DFT results

r2SCAN+rVV10 gives trigonal Te a thermal pressure coefficient along the a axis at 300 K of 1.2 MPa/K, a compressive thermal stress along b per unit temperature rise in a fixed cell at 300 K of 1.2 MPa/K and a c-axis thermal pressure coefficient at 300 K of 1.3 MPa/K.
r2SCAN gives Si5O(PO4)6 (space group R-3, #148) a thermal pressure coefficient along the a axis at 300 K of 1.1 MPa/K, a compressive thermal stress along b per unit temperature rise in a fixed cell at 300 K of 1.1 MPa/K and a c-axis thermal pressure coefficient at 300 K of 0.46 MPa/K.
r2SCAN gives Ir2Si (space group Pnma) a thermal pressure coefficient along the a axis at 300 K of 6.8 MPa/K, a compressive thermal stress along b per unit temperature rise in a fixed cell at 300 K of 6.1 MPa/K and a c-axis thermal pressure coefficient at 300 K of 5.8 MPa/K.
r2SCAN+rVV10 gives HgCdTe2 (space group P3m1, #156) a thermal pressure coefficient along the a axis at 300 K of 0.44 MPa/K, a compressive thermal stress along b per unit temperature rise in a fixed cell at 300 K of 0.44 MPa/K and a c-axis thermal pressure coefficient at 300 K of 0.53 MPa/K.
r2SCAN predicts that La4MnOSe6 (space group P63mc, #186) has a thermal pressure coefficient along the a axis at 300 K of 2.9 MPa/K, a compressive thermal stress along b per unit temperature rise in a fixed cell at 300 K of 2.9 MPa/K and a c-axis thermal pressure coefficient at 300 K of 2.6 MPa/K.
r2SCAN predicts that TeO3 (space group R-3c, #167) has a thermal pressure coefficient along the a axis at 300 K of 2.3 MPa/K, a compressive thermal stress along b per unit temperature rise in a fixed cell at 300 K of 2.3 MPa/K and a c-axis thermal pressure coefficient at 300 K of 2.9 MPa/K.
r2SCAN predicts that tetragonal W5Si3 has a thermal pressure coefficient along the a axis at 300 K of 5.1 MPa/K, a compressive thermal stress along b per unit temperature rise in a fixed cell at 300 K of 5.1 MPa/K and a c-axis thermal pressure coefficient at 300 K of 6.5 MPa/K.